Simulation summary

When rhombohedral LaCdPS (R-3m) is calculated with BEEF-vdW, the cell volume (hexagonal axes) is 613.6 Å³, the number of atoms in the cell is 24 and the volume per atom is 25.57 Å³.
When monoclinic Li2ZrS3 (C2/c) is calculated with GGA-PBE, the cell volume is 429.8 Å³, the number of formula units Z is 4 and the volume per atom is 17.91 Å³.
When Al5P2As2Sb (I-4m2) is calculated with GGA-PBEsol, the cell volume is 459.5 Å³, the number of formula units Z is 2 and the volume per atom is 22.97 Å³.
We ran r²SCAN on monoclinic Rb2YbP2O7 (C2/c) and found that its cell volume (Z = 4) is 737.8 Å³ and its volume per atom is 15.37 Å³.